Computed values

Compound  Symmetry  System  Functional  Resistivity times mean free path, ρλ (mean over directions) [10⁻¹⁶ Ω m²]  Resistivity times mean free path, ρλ (in the basal plane) [10⁻¹⁶ Ω m²]  Resistivity times mean free path, ρλ (along c) [10⁻¹⁶ Ω m²]  Poisson's ratio (Hill average)  Longitudinal speed of sound in a polycrystal [km/s]  Transverse speed of sound in a polycrystal [km/s]
CuTaW2  P4mm  -  DFT (PBEsol)  16.99  16.92  17.12  0.316  4.866  2.525
TaNbC2  P4/mmm  (1+1) SL  DFT (PBEsol)  7.158  7.190  7.095  0.240  7.371  4.309